Formula; Space group; Method; Result
BaPbTi2O6; Fm-3m; LDA; "cell volume V 482.4 Å³; number of formula units Z 4"
HfPtS3Te; P3m1; vdW-DF-C09; "cell volume V 132.1 Å³; number of atoms in the cell 6"